{"formula": "BiAlBr6", "sg": "P-1", "xc": "GGA-PBE", "formation enthalpy [eV atom⁻¹]": -0.93}
{"formula": "ordered Na1.5Li0.5CO3", "sg": "Cm, #8", "xc": "RPBE+D3", "remark": "doubtful: it includes the strain energy of another functional's geometry", "formation enthalpy [eV atom⁻¹]": -1.74}
{"formula": "ordered Ga0.5Al0.5Cl2", "sg": "I-42m, #121", "xc": "r²SCAN+D4", "formation enthalpy [eV atom⁻¹]": -1.51}
{"formula": "LuYO3", "sg": "P3m1, #156", "xc": "GGA-PBE", "formation enthalpy [eV atom⁻¹]": -3.47}
{"formula": "PbInF7", "sg": "P21, #4", "xc": "r²SCAN+rVV10", "formation enthalpy [eV atom⁻¹]": -2.41}
{"formula": "FeAuF5", "sg": "P-1", "xc": "r²SCAN+U", "formation enthalpy [eV atom⁻¹]": -1.91}
{"formula": "TiCoCu2", "sg": "P4mm", "xc": "DFT-LDA", "formation enthalpy [eV atom⁻¹]": -0.14}
{"formula": "Li5Fe3Si2O10", "sg": "P-1, #2", "xc": "r²SCAN+U", "formation enthalpy [eV atom⁻¹]": -2.27}
{"formula": "V2(BO3)(CO3)", "sg": "P2/c", "xc": "r²SCAN", "formation enthalpy [eV atom⁻¹]": -2.25}
{"formula": "Ge2Sn", "sg": "I41/amd, #141", "xc": "r²SCAN", "formation enthalpy [eV atom⁻¹]": 0.05}
{"formula": "Mg3OCl4", "sg": "Ima2, #46", "xc": "GGA-PBE", "formation enthalpy [eV atom⁻¹]": -2.00}
{"formula": "LaHg2", "sg": "P6/mmm, #191", "xc": "GGA-PBE", "formation enthalpy [eV atom⁻¹]": -0.51}
{"formula": "InAl2N3", "sg": "I-4m2, #119", "xc": "GGA-PBEsol", "formation enthalpy [eV atom⁻¹]": -0.95}
{"formula": "LaMnZnGe2", "sg": "I-4m2, #119", "xc": "r²SCAN", "formation enthalpy [eV atom⁻¹]": -0.60}
{"formula": "Th2MgTe", "sg": "Fm-3m, #225", "xc": "GGA-PBEsol", "formation enthalpy [eV atom⁻¹]": -0.28}
{"formula": "MgPtSn", "sg": "R-3m, #166", "xc": "r²SCAN", "formation enthalpy [eV atom⁻¹]": -0.67}